Simulation summary

r²SCAN run on L10 FePd (P4/mmm) finished: r2SCAN upper bound on the energy product = 444 kJ/m³, magnetization μ_0M (r2SCAN) = 1.49 T
HSE run on L12 InPt3, under uniaxial strain of +3.6% in the [001] direction finished: frequency of the lowest Γ-point optical mode (negative values denote imaginary frequencies) = 94.64 cm^-1
r2SCAN+rVV10 with HSE06 band edges run on Ga4GeSb2Te (I-42m), F incorporated on the Te sublattice (FTe), Δμ at the growth limit of lowest defect ΔH_f finished: formation energy (charge +1, Fermi level at VBM) = 1.79 eV, formation energy (charge 0, Fermi level at VBM) = 2.40 eV, formation energy (charge -1, Fermi level at VBM) = 2.61 eV, formation energy (charge -2, Fermi level at VBM) = 3.72 eV, formation energy (charge -3, Fermi level at VBM) = 4.33 eV
r²SCAN run on V2Cr3NaSe8 (C2/m) finished: site-projected magnetic moment of V = 1.85 μ_B
HSE run on CuAlGeS4 (I-4), (001) surface, ending in Ge over 2 S, from the bulk band edges finished: surface electron affinity χ = 2.87 eV
MS-PBEl run on ScYCs2S4 (P-3m1) finished: conduction-band effective mass = 0.68 m0
r²SCAN run on Mn2ScSe3 (C2/m) finished: manganese 3d density of states at the Fermi energy per eV per manganese atom = 0.21, scandium 3d density of states at the Fermi energy per eV per scandium atom = 0.46, selenium 4p density of states at the Fermi energy per eV per selenium atom = 0.028
r2SCAN+rVV10 shifted to the HSE06 gap run on CeSrBr6 (C2/m) finished: theoretical absorption onset relative to the band gap = 0.16 eV, direct-transition absorption onset at α = 10 × 10⁴ cm⁻¹ = 2.66 eV, direct absorption coefficient at 589 nm = 0.00 per μm, photovoltaic efficiency limit of a 0.5 μm film from direct optical transitions = 11.1 %
r²SCAN run on RuZrCu2O6 (P2_1) finished: E_form = -1.65 eV/atom
r²SCAN run on PbAlRe (P4/nmm) finished: density of electronic states g(E) within roughly 0.2 eV on either side of the Fermi level = 0.561 states/eV per atom
r²SCAN run on BaAl2O3(TeO3) (P-1) finished: theoretical min. direct gap = 1.62 eV
r²SCAN run on dihafnium sulfide (P-3m1), (01-11) surface plane, Hf termination above S finished: surface energy γ = 1.43 J m⁻²